According to r²SCAN+SOC, monoclinic Ba₃Sn₂As₄ in C2/c, No. 15 has a valence-band spin-splitting energy of 0.00 meV, a valence-band spin-splitting strength αv of 0.00 eV Å, a magnitude of the conduction-band spin splitting of 0.00 meV and a k-linear conduction-band spin-splitting coefficient of 0.00 eV Å.
At the r²SCAN+SOC level, rhombohedral Ba₂BiBr in R3̄m, No. 166 shows a valence-band spin-splitting energy of 0.00 meV, a valence-band spin-splitting strength αv of 0.00 eV Å, a magnitude of the conduction-band spin splitting of 0.00 meV and a k-linear conduction-band spin-splitting coefficient of 0.00 eV Å.
At the r²SCAN+SOC level, tetragonal ordered Cs₀.₅Rb₀.₅SeH in I4/m, No. 87 shows a valence-band spin-splitting energy of 0.00 meV, a valence-band spin-splitting strength αv of 0.00 eV Å, a magnitude of the conduction-band spin splitting of 0.00 meV and a k-linear conduction-band spin-splitting coefficient of 0.00 eV Å.
According to r²SCAN+SOC, kesterite copper zinc germanium sulfide in I4̄, No. 82 has a valence-band spin-splitting energy of 0.00 meV, a valence-band spin-splitting strength αv of 0.05 eV Å and a magnitude of the conduction-band spin splitting of 0.00 meV.
According to r²SCAN+SOC, monoclinic K₂Ba₂O₃ in C2/m, No. 12 has a valence-band spin-splitting energy of 0.00 meV, a valence-band spin-splitting strength αv of 0.00 eV Å, a magnitude of the conduction-band spin splitting of 0.00 meV and a k-linear conduction-band spin-splitting coefficient of 0.00 eV Å.
According to r²SCAN+SOC, ZnGeP in C2/m has a valence-band spin-splitting energy of 0.00 meV, a valence-band spin-splitting strength αv of 0.00 eV Å, a magnitude of the conduction-band spin splitting of 0.00 meV and a k-linear conduction-band spin-splitting coefficient of 0.00 eV Å.
According to r²SCAN+SOC, monoclinic C₁₃H₁₃Cl₂NO in P2₁, No. 4 has a valence-band spin-splitting energy of 0.00 meV and a magnitude of the conduction-band spin splitting of 0.00 meV.
At the r²SCAN+SOC level, orthorhombic Te₂Se in Pnnm, No. 58 shows a valence-band spin-splitting energy of 0.00 meV, a valence-band spin-splitting strength αv of 0.00 eV Å, a magnitude of the conduction-band spin splitting of 0.00 meV and a k-linear conduction-band spin-splitting coefficient of 0.00 eV Å.
At the r²SCAN+SOC level, tetragonal RbTlCaBr₄ in I4mm, No. 107 shows a valence-band spin-splitting energy of 2 meV, a magnitude of the conduction-band spin splitting of 62 meV and a k-linear conduction-band spin-splitting coefficient of 0.33 eV Å.
At the r²SCAN+SOC level, monoclinic La₂HgS₄ in C2/m, No. 12 shows a valence-band spin-splitting energy of 0.00 meV, a valence-band spin-splitting strength αv of 0.00 eV Å, a magnitude of the conduction-band spin splitting of 0.00 meV and a k-linear conduction-band spin-splitting coefficient of 0.00 eV Å.
According to r²SCAN+SOC, triclinic C₁₈H₁₅BrF₃NO in P1, No. 1 has a valence-band spin-splitting energy of 1 meV and a magnitude of the conduction-band spin splitting of 0.00 meV.
According to r²SCAN+SOC, orthorhombic FrAgMgS₂ in Cmme, No. 67 has a valence-band spin-splitting energy of 0.00 meV, a valence-band spin-splitting strength αv of 0.00 eV Å, a magnitude of the conduction-band spin splitting of 0.00 meV and a k-linear conduction-band spin-splitting coefficient of 0.00 eV Å.
At the r²SCAN+SOC level, Sr7Ir4O15 in P21 shows a valence-band spin-splitting energy of 21 meV, a valence-band spin-splitting strength αv of 0.14 eV Å, a magnitude of the conduction-band spin splitting of 3 meV and a k-linear conduction-band spin-splitting coefficient of 0.08 eV Å.
At the r²SCAN+SOC level, tetragonal Na₂AgNbSe₄ in I4̄2m, No. 121 shows a valence-band spin-splitting energy of 0.00 meV and a magnitude of the conduction-band spin splitting of 0.00 meV.
At the r²SCAN+SOC level, trigonal AlSiSe₃ in P3̄1m, No. 162 shows a valence-band spin-splitting energy of 0.00 meV, a valence-band spin-splitting strength αv of 0.00 eV Å, a magnitude of the conduction-band spin splitting of 0.00 meV and a k-linear conduction-band spin-splitting coefficient of 0.00 eV Å.
At the r²SCAN+SOC level, monoclinic K₂Mo₂O₅(C₂O₄)₂·2H₂O in P2₁/c, No. 14 shows a valence-band spin-splitting energy of 0.00 meV, a valence-band spin-splitting strength αv of 0.00 eV Å, a magnitude of the conduction-band spin splitting of 0.00 meV and a k-linear conduction-band spin-splitting coefficient of 0.00 eV Å.